First-principles data

formula  symmetry  functional  remark  result
rhombohedral In₂B₃AsSb₄  R3m  PET-OMat-S (machine-learned potential)  -  unit cell volume (hexagonal axes) 699.8 Å³; number of atoms in the cell 30; volume per atom 23.33 Å³
zinc-blende ZnSe  F-43m  PBE+D3(BJ)  -  cell volume (8 atoms) 183.1 Å³
c-titanium disulfide  -  PBEsol  -  unit-cell volume (48 atoms) 889.2 Å³
rhombohedral magnesium silicon nitride  R3̄m  PBEsol  -  volume of the conventional unit cell (hexagonal axes, Z = 3) 101.2 Å³; volume per atom 8.431 Å³
tetragonal lead molybdate  I4₁/amd  PET-MAD-S 1.6 (machine-learned potential)  -  unit cell volume (Z = 4) 411.1 Å³
monoclinic Na₂Cr₂SnS₆  C2/m  r²SCAN  -  conventional cell volume 448.1 Å³; number of atoms in the cell 22
orthorhombic Cs₂Au₄AsP  Amm2  N12  -  cell volume 525.2 Å³; number of formula units Z 2
orthorhombic Y₂LuZn₆Al₆  Fmmm  PET-OMat-S (machine-learned potential)  -  volume of the unit cell 1103 Å³; number of formula units Z 4; volume per atom 18.38 Å³
hexagonal barium germanate  P6₃/mmc  MACE-MPA-0 (machine-learned potential)  -  unit-cell volume (10 atoms) 145.1 Å³
tetragonal PbZrO₂Br₂  P4mm  PET-OMat-S+D3(BJ) (machine-learned potential)  -  unit cell volume 122.0 Å³; number of formula units Z 1; volume per atom 20.33 Å³
orthorhombic Sr₃AlSb₃  Cmce  r2SCAN+rVV10  -  conventional cell volume 1907 Å³; number of formula units Z 8
monoclinic K₃Fe₄Cl₁₂  Pm  r2SCAN+U+rVV10  -  volume of the conventional unit cell (Z = 1) 454.7 Å³
rhombohedral Y₂Sc₂AlN₅  R3m  PET-OMAD-S (machine-learned potential)  -  volume of the conventional unit cell (hexagonal axes) 354.1 Å³; number of atoms in the cell 30
rhombohedral TiHfN₂  R3̄m  PET-OMAD-S (machine-learned potential)  -  unit-cell volume (hexagonal axes) 124.6 Å³; number of formula units Z 3
tetragonal Ba₄BiTe₂Br  I4/mmm  AM05  -  conventional cell volume 678.0 Å³; number of formula units Z 2; volume per atom 42.37 Å³
GeCSi6  R3  PET-MAD-S 1.6 (machine-learned potential)  -  unit cell volume (hexagonal axes, Z = 3) 389.5 Å³
tetragonal ordered Cd₀.₄Hg₀.₄Zn₀.₂S  I4̄m2  r²SCAN  -  cell volume (20 atoms) 487.0 Å³
orthorhombic RuAl₂  Fddd  r²SCAN  -  unit cell volume (24 atoms) 329.8 Å³
rhombohedral TaNiCoCu₃  R3m  r2SCAN+rVV10  -  unit cell volume (hexagonal axes) 214.8 Å³; number of formula units Z 3
orthorhombic Cu₂Ga₂Se₃S  Fmm2  HSE06  -  unit-cell volume 680.3 Å³; number of formula units Z 4
orthorhombic Al₆PSb₅  Pmm2  MACE-MPA-0+D3(BJ) (machine-learned potential)  -  conventional cell volume (12 atoms) 325.8 Å³
Ag2CdSiSe4  I-42m  r²SCAN  -  unit cell volume 411.3 Å³; number of atoms in the cell 16
tetragonal LaNiSiN  P4/nmm  LDA  -  volume of the conventional unit cell 116.9 Å³; number of atoms in the cell 8; volume per atom 14.61 Å³
monoclinic Ga₄HfO₈  C2/m  PBEsol  -  unit-cell volume (26 atoms) 305.5 Å³
Rb3Pu2HfS6  C2/m  r2SCAN+rVV10  -  volume of the conventional unit cell (Z = 2) 641.0 Å³
CrB-type ZrPt  -  HSEsol  -  volume of the unit cell 148.4 Å³; number of formula units Z 4
rhombohedral Al₂HfN₂  R3̄m  HSE06+D3(BJ)  -  unit cell volume (hexagonal axes, 15 atoms) 164.8 Å³; volume per atom 10.99 Å³
orthorhombic AlB₅N₆  Amm2  GFN1-xTB (tight binding)  doubtful: it relaxed to a cell whose proportions differ from the given one's by over 8%  unit cell volume (Z = 2) 262.7 Å³
hexagonal KCdAs  P6̄m2  r²SCAN  -  volume of the conventional unit cell (3 atoms) 91.32 Å³
hexagonal Al₂InP₃  P6₃22  vdW-DF3-opt2  -  unit-cell volume (Z = 2) 216.6 Å³
rhombohedral Sc₄NiAu₂Ga  R3̄m  r²SCAN  -  volume of the unit cell (hexagonal axes) 440.9 Å³; number of atoms in the cell 24
monoclinic ScGa₂AlO₆  Cm  MACE-MPA-0 (machine-learned potential)  -  volume of the unit cell 214.2 Å³; number of formula units Z 2